DFT results

La3Pd2Al4 (space group C2/m) by r²SCAN => colour CIELAB (L*) 80, colour CIELAB (a*) 1, colour CIELAB (b*) 1, colour CIELAB (C*) 1
WAlSi (space group I4mm) by r²SCAN => permittivity at 633 nm (ε1) 6.9, permittivity at 633 nm (ε2) 10
PbHClF2 (space group P21/m) by r²SCAN => electrons per atom (filled shells, Pb 6s) 2.0, band centre from the valence band top (filled shells, Pb 6s) -4.98 eV, electrons per atom (filled shells, Pb 6p) 0.8, band centre from the valence band top (filled shells, Pb 6p) -2.72 eV, electrons per atom (filled shells, H 1s) 0.3, band centre from the valence band top (filled shells, H 1s) -6.97 eV
Mg2CdZn2S5 (space group I-4m2), at 300 K by r²SCAN => lattice thermal conductivity (a) 11 W/(m K), lattice thermal conductivity (b) 11 W/(m K), lattice thermal conductivity (c) 6.6 W/(m K)
C7H9N2NaO6 (space group P-1), CB electrons by HSE06 + SOC (remark: The electrons are so heavy that they may hop rather than move in bands, which the calculation assumes) => Seebeck coefficient at 600 K (doping 1e+18 per cm³) -788 μV/K, Seebeck coefficient at 600 K (doping 1e+19 per cm³) -589 μV/K, Seebeck coefficient at 600 K (doping 1e+20 per cm³) -391 μV/K, Seebeck coefficient at 600 K (doping 1e+21 per cm³) -191 μV/K
Mg2Ni5GeB2 (space group P4/mbm) by r²SCAN => field gradient Vzz (Mg) 1.05 ×10²¹ V/m², field gradient's asymmetry (Mg) 0.03, quadrupole coupling size (Mg) 5.04 MHz, highest NQR line (Mg) 1.51 MHz, field gradient Vzz (Ge) 6.48 ×10²¹ V/m², field gradient's asymmetry (Ge) 0.00
Pb3Sb8S15 (space group C2/c) by r²SCAN+rVV10 => electrons per atom (filled shells, Pb 6s) 2.0, band centre from the valence band top (filled shells, Pb 6s) -6.76 eV, electrons per atom (filled shells, Pb 6p) 1.5, electrons per atom (filled shells, Sb 5s) 1.8, band centre from the valence band top (filled shells, Sb 5s) -8.15 eV, electrons per atom (filled shells, Sb 5p) 2.4
Y2AgZn4Al3 (space group P-4m2) by r²SCAN => field gradient Vzz (Y) 3.82 ×10²¹ V/m², field gradient's asymmetry (Y) 0.28, field gradient Vzz (Ag) -1.60 ×10²¹ V/m², field gradient's asymmetry (Ag) 0.00